Simulation summary

## monoclinic BaLaS4Sc2Se2Tl (Cc), temperature: 300
Boltzmann equation in the hybrid HSE06 results
HSE06-BTE ⟨κl⟩ at 300 K: 0.57 W/m-K
lowest principal lattice thermal conductivity (LTC) at 300 K from an HSE06 phonon BTE calculation: 0.43 W/m-K
ratio of largest to smallest principal lattice thermal conductivity at 300 K from the phonon Boltzmann equation at the HSE06 level: 1.80
mean fractional phonon linewidth ⟨Γ/ω⟩ at T = 300 K from HSE06: 5.1 %
fraction of the lattice thermal conductivity due to wave-like tunneling at 300 K with the HSE06 hybrid functional: 46 %